[hybrid DFT (HSE06)] tiemannite (mercury(II) selenide): theoretical band gap = 0.00 eV [measured: band gap 0.0 eV (zero-gap material)]
[hybrid DFT (HSE06)] antiperovskite SnCa3O in Pm-3m (remark: doubtful): theoretical band gap = 0.45 eV
[DFT (PBEsol)] hexagonal Al3Co2W3 in P-62m, +2.4% (11-20) biaxial strain, out-of-plane dimension fixed: theoretical band gap = 0.00 eV
[DFT (PBEsol)] tetragonal Sc2SbSe in P4/mmm, at the lattice parameters of In2SbSe: theoretical band gap = 0.00 eV
[r2SCAN+rVV10] monoclinic ZrHg3Te2Br6 in C2/m: theoretical band gap = 2.04 eV
[hybrid DFT (HSE06)] rhombohedral V2Ta2C3 in R3m: theoretical band gap = 0.00 eV
[DFT (r2SCAN)] Cs5Au4Br in Immm: theoretical band gap = 2.65 eV
[DD-RSH-CAM with spin-orbit coupling] orthorhombic Bi2Sr2O5 in Pnma, at the r2SCAN geometry: theoretical band gap = 4.02 eV
[hybrid DFT (HSE06)] Ag3HBr4 in P21: theoretical band gap = 2.31 eV
[r2SCAN+rVV10] rhombohedral GaInMn3As4 in R3m: theoretical band gap = 0.00 eV
[GLLB-SC] orthorhombic Ca4TeSeF4 in Cmmm, biaxially strained by +1% in the (001) plane: theoretical band gap = 3.99 eV
[hybrid DFT (HSE06)] monoclinic MoCrV8 in C2/m: theoretical band gap = 0.00 eV